formula & space group & theory & result \\
\hline
Ba$_3$CdO & No. 140 & r2SCAN+rVV10 & mass per unit volume 5.48 g cm⁻³; E$_{hull}$ (compound itself excluded from the hull) 1 meV atom⁻¹; cohesive energy 3.45 eV/atom; density of states at the Fermi level 0.61 per eV per atom \\
Cd2HgMgTe4 & Cm & SCAN+rVV10 & calculated E$_g$^dir 0.643 eV \\